crystal	symmetry	theory	result
AlGaO₃	R32, no. 155	r2SCAN	unit-cell volume (hexagonal axes) 272.1 Å³; number of atoms in the cell 30
CaCdHP	P6₃mc, no. 186	r2SCAN	unit cell volume 152.1 Å³; number of formula units Z 2
S₄SnV	P3m1, no. 156	PBE+D3(BJ)	unit cell volume 119.1 Å³; number of atoms in the cell 6
SrPbH2O2ClBr	P3m1	CHGNet 0.3.0 (machine-learned potential)	cell volume 160.1 Å³; number of atoms in the cell 8
TiNi2Cu	Pmmn	r2SCAN	volume of the conventional unit cell (Z = 2) 94.32 Å³
MnZn₄Zr	F4̄3m, no. 216	PET-OMat-S (machine-learned potential)	cell volume V (Z = 4) 366.8 Å³
F₂Mg	Pa3̄, no. 205	optB88-vdW	unit cell volume 125.3 Å³; number of atoms in the cell 12
white tin (Sn)	-	r2SCAN	cell volume V (4 atoms) 110.4 Å³